Calculated properties

formula  system  method  frequency at which the normalised accumulated lattice thermal conductivity reaches 50% [cm⁻¹]  frequency at which the normalised accumulated lattice thermal conductivity reaches 90% [cm⁻¹]
chalcopyrite SnBeAs2  absolute temperature 300 K  r²SCAN  49  123